ZrSn2S2Se4 (space group Cm) was studied in PET-MAD-S 1.6+D3(BJ) (machine-learned potential), where its unit cell volume (Z = 2) equals 451.3 Å³.
BaSrRhGe (space group R3m) was studied in PET-OMat-S (machine-learned potential), where its unit cell volume (hexagonal axes) equals 427.8 Å³ and its number of formula units Z equals 3.
Within PBEsol, BaScSn (space group P4/nmm) is found to have a volume of the conventional unit cell of 196.5 Å³, a number of formula units Z of 2 and a volume per atom of 32.74 Å³.
RbO3I (space group R3m) was studied in PET-MAD-S 1.6 (machine-learned potential), where its conventional cell volume (hexagonal axes) equals 277.5 Å³, its number of atoms in the cell equals 15 and its volume per atom equals 18.50 Å³.
Sn2Si2CGe3 (space group Cmm2) was studied in r²SCAN, where its cell volume (16 atoms) equals 340.4 Å³ and its volume per atom equals 21.27 Å³.
Within r²SCAN, Sr2PdAlGa2 (space group P-6m2) is found to have a cell volume V of 154.4 Å³ and a number of atoms in the cell of 6.
Fe6WO12 (space group R-3) was studied in r²SCAN, where its cell volume (hexagonal axes) equals 660.6 Å³, its number of formula units Z equals 3 and its volume per atom equals 11.59 Å³.
C11H9NO2Se (space group P-1) was studied in r2SCAN+rVV10, where its unit cell volume equals 494.4 Å³ and its number of formula units Z equals 2.
Within PBE, Ba2CaTi3O9 (space group P4/mmm) is found to have a cell volume of 189.8 Å³, a number of formula units Z of 1 and a volume per atom of 12.66 Å³.
AlGaNAs (space group P1) was studied in PET-OMAD-S (machine-learned potential), where its unit cell volume (Z = 4) equals 260.5 Å³.
Ba3PO4N (space group P21/c) was studied in r²SCAN, where its cell volume equals 608.0 Å³ and its number of formula units Z equals 4.
Within r2SCAN+D4, Sr2Ag2AsPO8 (space group Amm2) is found to have a volume of the unit cell (28 atoms) of 405.1 Å³.